DFT results

r²SCAN gives cubic erbium titanate (Er2Ti2O7) (No. 227) a high-frequency dielectric constant of 5.40, a n of 2.32, a linear birefringence of 0.000, a R (below Eg) of 0.159 and an αel of 17.9 Å³ per formula unit.

r2SCAN+rVV10 predicts that Fd-3m MgAl2O4(100) on I-4 Cu2ZnSnSe4(100) has a shortest nearest-neighbor distance across the interface of 1.91 angstrom.

r²SCAN gives hexagonal Hf3Zr3GeSb2 (No. 189) a bulk elastic modulus of 128 GPa.

r²SCAN gives monoclinic ScZn11Al (No. 12) an average Bader volume of Sc of 12.8 Å3, an average Bader volume of Zn of 15.5 Å3 and an average Bader volume of Al of 10.4 Å3.

optB86b-vdW predicts that the Se_Cu defect in chalcopyrite copper indium telluride (1 in 8) has a calculated E_gap (HOMO-LUMO) of 0.000 eV.

r2SCAN+rVV10 with HSE06 band edges predicts that the O_i defect in tetragonal Bi2OS2 (No. 129) (in the growth that favours it most) has a defect formation energy at the valence band maximum (q = +2) of 1.64 eV, a defect formation energy at the valence band maximum (q = +1) of 1.61 eV and a defect formation energy at the valence band maximum (q = 0) of 1.56 eV.

r²SCAN predicts that hexagonal KNbS2 (No. 194) has a modulus of rigidity (G) of 49 GPa and an E-modulus of 122 GPa.

HSE06+D3 gives InGa5Te3Se3 (Cm) a calculated lowest direct band-gap energy E_dir of 1.783 eV.

r2SCAN with HSE06 band edges gives the N_O defect in trigonal SrAs2O6 (No. 162) a donor level (+1/0) above Ev of 1.29 eV, a donor ionization energy (+1/0) of 4.30 eV, an acceptor ionization energy (0/-1) of 3.12 eV and an acceptor level (0/-1) below Ec of 2.48 eV.

r²SCAN predicts that LaYRh2Ge4 (Immm) has a free-carrier plasma energy without interband screening of 2.98 eV, a smallest eigenvalue of the unscreened plasma frequency tensor of 1.72 eV, a lowest plasmon energy ħω_pl of 15.49 eV, a solar absorptance αs (opaque) of 49 %, a light transmittance τv of a 10 nm layer of 28 % and a hyperbolic bandwidth of 0.00 eV.

r2SCAN+rVV10 gives monoclinic Rb2KYBr6 (No. 14) a size of the K NMR quadrupolar coupling CQ of 0.815 MHz, a highest-frequency K NQR line of 0.414 MHz, an Y-site Vzz of 0.95 ×10²¹ V/m² and an Y quadrupolar asymmetry parameter ηQ of 0.42.

r²SCAN predicts that orthorhombic LaPdAl4 (No. 63) has a partial DOS of La 5d states at EF per eV and La atom of 0.50, a partial DOS of La 4f states at EF per eV and La atom of 0.10, a partial DOS of Pd 4d states at EF per eV and Pd atom of 0.13 and a partial DOS of Al 3p states at EF per eV and Al atom of 0.25.

PBEsol predicts that trigonal LaYCu2Si2 (No. 164) (remark: without LO-TO splitting) has a top zone-centre optical mode of 319 1/cm.

r²SCAN predicts that Y4Al2O (I4/mmm) has an absorptive part of the interband relative permittivity at 0.5 eV of 27, an absorptive part of the interband relative permittivity at 0.75 eV of 40, an absorptive part of the interband relative permittivity at 1 eV of 36, an absorptive part of the interband relative permittivity at 1.25 eV of 36, an absorptive part of the interband relative permittivity at 1.5 eV of 18 and an absorptive part of the interband relative permittivity at 2 eV of 14.

r²SCAN gives tetragonal HfIrAu (No. 107) a N(EF) of 0.44 per eV per atom.

HSE06 predicts that triclinic C22H20CuN4O6 (No. 2) has a largest absolute integrated magnetization in any Cu atomic sphere of 0.71 Bohr magnetons.

r2SCAN + SOC predicts that conduction-band electrons in cubic SrCa3O4 (No. 221) has a (PF/τ)_max (300 K) of 11 ×10¹⁰ W/(m K² s), a (PF/τ)_max (600 K) of 32 ×10¹⁰ W/(m K² s) and a (PF/τ)_max (900 K) of 57 ×10¹⁰ W/(m K² s).

r2SCAN+rVV10 gives (N2H6)(BF4)2 (P-1) a nearest-neighbour N–H distance of 1.03 angstrom and a nearest-neighbour B–F distance of 1.39 angstrom.

HSE06 gives the Bi_Se defect (site 3 of 5) in trigonal Cd7ZnSe5Te3 (No. 156) (1 in 15) (remark: doubtful: the run may have ended in a false, metastable or unconverged electronic or spin state) a calculated widest DOS gap near the Fermi level EF of 0.785 eV, a total magnetic moment per cell of 0.000 Bohr magnetons and a highest spin magnetic moment among all atomic sites of 0.000 Bohr magnetons.

r2SCAN+rVV10 gives rhombohedral LiBr3 (No. 166) a mean Bader charge on lithium atoms of 0.91 e and a mean Bader charge on bromine atoms of -0.30 e.

PET-OMat-S (machine-learned potential) gives tetragonal ZrHfCu (No. 107) an isotropic shear modulus μ (Hill approximation) of 47.15 GPa, a VRH Young's modulus of 123.3 GPa, a total energy with respect to the P4/nmm structure of -2.30 meV atom⁻¹, a Poisson's ratio νH in the Hill approximation of 0.307, a longitudinal wave velocity of the polycrystalline aggregate of 4.184 km/s and an aggregate shear-wave velocity VS of 2.208 km/s.

r²SCAN predicts that orthorhombic Mg2ZnSSe2 (No. 36) has a softest optical mode frequency at q = 0 (negative if unstable) of 63.26 1/cm, an ε∞ (isotropic average) of 4.624 and a direction-averaged n(0) of 2.150.

r2SCAN and r2SCAN+rVV10 predicts that monoclinic RbSb2 (No. 12) has a max. polar LO freq. of 186 1/cm.

r2SCAN + SOC gives trigonal Mo2Te3Se (No. 156) (remark: The undoped crystal's own electrons and holes change the coefficient by 10 μV/K or more up to 10¹⁸ per cm³ at 600 K and up to 10¹⁹ at 900 K, and the second set's often at heavier doping and lower temperature too. Those values, of which some even have their sign reversed, hang on the gap, and on giving electrons and holes the same relaxation time. r2SCAN usually makes a gap too narrow. HSE06 gives these bands a gap of 0.95 eV) an undoped Seebeck coefficient at room temperature of -369 μV K⁻¹, an undoped Seebeck coefficient at 600 K of -189 μV K⁻¹ and an undoped Seebeck coefficient at 900 K of -122 μV K⁻¹.

r²SCAN predicts that orthorhombic Ba3PtAu (No. 65) has a wavelength of the dip in reflectivity of 460 nm and a reflectivity at the dip of 15 %.

r²SCAN predicts that Pb5Zr3Ti2O15 (Cmm2) has an energy above hull (E_hull) of 31 meV atom⁻¹, an E_coh of 5.96 eV atom⁻¹, a mass per unit volume of 7.83 g/cm3 and a ΔHf (incl. SOC) of -2.569 eV atom⁻¹.

r2SCAN+U predicts that rhombohedral Cs2KMo3F12 (No. 166) has a paramagnetic Curie–Weiss temperature of -5.8 K.

r2SCAN+U+rVV10 gives monoclinic AgCu2PdCl8 (No. 10) a mean Bader charge on silver atoms of 0.84 e, a mean Bader charge on copper atoms of 0.99 e, a mean Bader charge on palladium atoms of 0.75 e and a mean Bader charge on chlorine atoms of -0.45 e.

mBJ gives tetragonal Ca2ScTaO6 (No. 123) (remark: doubtful) a conduction-band effective mass of 0.55 m_e.

r²SCAN gives tetragonal V6ReOs (No. 123) a lightness in the CIE L*a*b* color space of 80, a color coordinate a* of -1, a CIELAB b* of 3 and a colour coordinate C* (CIELAB) of 3.

derived from G₀W₀@HSE06 predicts that orthorhombic RbAg2I3 (No. 63) has a G₀W₀ quasiparticle gap opening relative to HSE06 of 0.82 eV.

r2SCAN+U predicts that tetragonal CoGaAlO4 (No. 91) has a largest spin magnetic moment in an atom-centered sphere of 2.51 Bohr magnetons, an average spin splitting within 1 eV below the valence band maximum of 0.007 eV, a mean spin splitting ⟨ΔEs⟩ of the empty bands (lowest 1 eV) of 0.003 eV and an energy change from the most favourable altermagnetic order to the most favourable competing order of 0.0 meV per magnetic atom.